Computed values

Rb2AgSbI6 (P4/mmm) by PBEsol => volume of the unit cell (10 atoms) 416.0 Å³, volume per atom 41.60 Å³
rhombohedral Na3Cu3P2 (R-3m) by r²SCAN => volume of the unit cell (hexagonal axes) 438.7 Å³, number of atoms in the cell 24
tetragonal PtCo2Ge2 (P4/mbm) by PBEsol => volume of the unit cell 126.8 Å³, number of formula units Z 2
orthorhombic La2Pt2GaAs (Imm2) by optB88-vdW => volume of the unit cell 281.9 Å³, number of formula units Z 2
Rb2AlH2F3 (Cmmm) by r²SCAN => volume of the unit cell 288.6 Å³, number of formula units Z 2, volume per atom 18.04 Å³
monoclinic CsRb2O (C2/c) by r²SCAN+rVV10 => volume of the unit cell 754.6 Å³, number of atoms in the cell 16, volume per atom 47.16 Å³
trigonal Ge3SeTe2 (P3m1) by vdW-DF3-opt2 => volume of the unit cell 154.7 Å³, number of formula units Z 1
CoPd2Sb8 (P-1) by PET-OMat-S (machine-learned potential) => volume of the unit cell (11 atoms) 264.8 Å³
trigonal Ga4TeSeS2 (P3m1) by PBE+D3(BJ) => volume of the unit cell 194.4 Å³, number of formula units Z 1, volume per atom 24.30 Å³
tetragonal VCoAl2 (P4/mmm) by r²SCAN => volume of the unit cell (4 atoms) 50.88 Å³
monoclinic PdPtGe2 (P2_1/m) by r²SCAN => volume of the unit cell (8 atoms) 130.5 Å³
tetragonal ZrTaCN (P4/mmm) by r²SCAN => volume of the unit cell (4 atoms) 46.36 Å³, volume per atom 11.59 Å³
orthorhombic CsRbLi4BiSb (Pmm2) by r²SCAN => volume of the unit cell (8 atoms) 254.5 Å³
rhombohedral Sc2GaAlO6 (R3m) by HSE06+D3 => volume of the unit cell (hexagonal axes) 313.8 Å³, number of atoms in the cell 30
tetragonal Mn2Rh3Ge (I4/mmm) by r²SCAN+rVV10 => volume of the unit cell 327.8 Å³, number of formula units Z 4, volume per atom 13.66 Å³
orthorhombic Cd4Se3S (Pmn2_1) by r²SCAN => volume of the unit cell 447.2 Å³, number of formula units Z 2
YScMn2Ge2C (Cm) by r²SCAN => volume of the unit cell 228.2 Å³, number of atoms in the cell 14, volume per atom 16.30 Å³
orthorhombic Pd2Cu3Ga8 (Cmmm) by PET-OMat-S (machine-learned potential) (remark: doubtful: it relaxed to a cell whose proportions differ from the given one's by over 8%) => volume of the unit cell 429.3 Å³, number of atoms in the cell 26, volume per atom 16.51 Å³
monoclinic Y5Rh (C2/m) by r²SCAN => volume of the unit cell (12 atoms) 348.5 Å³
trigonal TiSi2C3 (P3m1) by r²SCAN => volume of the unit cell 67.46 Å³, number of atoms in the cell 6
hexagonal LaZnPb (P6_3/mmc) by r²SCAN => volume of the unit cell (Z = 4) 327.6 Å³, volume per atom 27.30 Å³
LaGaO (P4/nmm) by r²SCAN => volume of the unit cell 134.9 Å³, number of formula units Z 2, volume per atom 22.49 Å³
trigonal Nb10Pb7 (P-31m) by r²SCAN => volume of the unit cell 360.5 Å³, number of atoms in the cell 17, volume per atom 21.20 Å³
trigonal Nb2Ti4Cu3 (P-3m1) by PBEsol => volume of the unit cell (Z = 1) 133.4 Å³